DFT results

At the PET-OMAD-S (machine-learned potential) level, Pt₃Ru (P4/nmm) shows a unit cell volume of 116.6 Å³ and a number of formula units Z of 2.